Computed values

HSE06 run on Ca3Mn2O5 [R-3m] finished: net moment = 0.00 μB per formula unit
r2SCAN run on KMnAs3O9 [P-6c2] finished: net moment = 0.00 μB per formula unit
rev-vdW-DF2 run on ThTe3 [P21/m] finished: net moment = 0.00 μB per formula unit
r2SCAN run on GdNiP [I41md] finished: net moment = 7.22 μB per formula unit
r2SCAN+rVV10 run on ZrSnO4 [P2/c] finished: net moment = 0.00 μB per formula unit
r2SCAN run on FeNi4Cu [C2/m] finished: net moment = 5.51 μB per formula unit
r2SCAN run on ScCrOTe2 [P-1] (remark: the magnetic order is undecided) finished: net moment = 3.0 μB per formula unit
r2SCAN run on Cu18Co4Te15 [P4mm] finished: net moment = 0.00 μB per formula unit
r2SCAN+rVV10 run on LaSbPo [P21/m] finished: net moment = 0.00 μB per formula unit
HSE06 run on Y2Co5P2 [P4/mmm] (remark: doubtful: it relaxed to a cell whose proportions differ from the given one's by over 8%; another spin order may be lower) finished: net moment = 6.34 μB per formula unit
r2SCAN+rVV10 run on Ge4SiS6 [Cc] finished: net moment = 0.00 μB per formula unit
r2SCAN run on Ta5As4 [I4/m] finished: net moment = 0.00 μB per formula unit
r2SCAN run on Ni4Ag5 [I4/mmm] (remark: another spin order may be lower) finished: net moment = 2.31 μB per formula unit
r2SCAN run on HfMoN2 [Pnma] finished: net moment = 0.00 μB per formula unit
PBEsol+SOC run on CeSi [Pnma] finished: net moment = 0.46 μB per formula unit
PBEsol run on NaErPoTe [R-3m] (remark: not the ground state) finished: net moment = 2.75 μB per formula unit